CaBe₂Ge₂ (P4/nmm) by DFT (PBE) → cell volume 160.3 Å³, number of atoms in the cell 10, volume per atom 16.03 Å³
BaRh₂AsP (I4mm) by hybrid DFT (HSE06) → unit-cell volume 202.2 Å³, number of formula units Z 2
CsMgAs (P4/nmm) by DFT (r2SCAN) → unit cell volume (Z = 2) 186.4 Å³
Lu₂InSn₃O₆ (C2/m) by HISS → cell volume V (24 atoms) 387.9 Å³
CsHgFCl₂ (P2₁/m) by SevenNet-l3i5 (machine-learned potential) → unit-cell volume (Z = 2) 310.7 Å³
hcp Cu (P63/mmc) by PBE+D3(BJ) → conventional cell volume (2 atoms) 22.68 Å³
silver gallate (P4/mmm) by DFT-LDA → cell volume 48.87 Å³, number of atoms in the cell 4
Li₂₄BeZn₇P₄ (P3m1) by DFT (r2SCAN) → conventional cell volume 493.2 Å³, number of atoms in the cell 36
WMo₉ (P4/mmm) by DFT (PBEsol) → cell volume V 153.6 Å³, number of formula units Z 1
palladium monogermanide (Cmcm) by vdW-DF3-opt2 → volume of the unit cell 135.3 Å³, number of atoms in the cell 8, volume per atom 16.91 Å³
iridium ditelluride (C2/m) by DFT (r2SCAN) → conventional cell volume 436.7 Å³, number of formula units Z 6
Pt₃Zn₂Al (P4/mmm) by DFT (PBE) → cell volume V (Z = 1) 87.49 Å³